Simulation summary

Cd7Se6Br2 [#115] by r2SCAN+D4 => density ρ 5.32 g cm⁻³, E_compound − E_competing phases 17 meV/atom